DFT results

Compound, Space group, Functional, Result
In3GaSb4, "P-43m, no. 215", HSE06 hybrid DFT, unit cell volume 267.8 Å³; number of formula units Z 1; volume per atom 33.48 Å³
InGa3P3Sb, "R3m, no. 160", r2SCAN meta-GGA, unit cell volume (hexagonal axes) 568.5 Å³; number of atoms in the cell 24; volume per atom 23.69 Å³